formula, space group, method, αe, electron polaron stabilization energy [meV], electron polaron effective mass [m_0], hole Fröhlich coupling constant, hole polaron stabilization energy [meV], m_pol (holes) [m_0]
YPSe3S, P-1, r2SCAN+rVV10 and r2SCAN, 1.16, 31, 0.94, 1.52, 42, 1.6